| crystal | symmetry | case | theory | E_vac − EF [eV] |
|---|---|---|---|---|
| (20-1) monoclinic TiNb5C4 surface | No. 12 | terminated by 1.5 Nb (out of 2 Nb), with 2 C beneath | r²SCAN | 3.54 |
| (105) tetragonal SmCuP2 surface | No. 139 | Cu-terminated, with P beneath | r²SCAN | 3.73 |
| (010) orthorhombic CaMg3Cu surface | No. 65 | - | r²SCAN | 2.81 |
| Li4Nd3Ge4 | Immm | (011) surface, ending in LiNd over Ge | r²SCAN | 3.20 |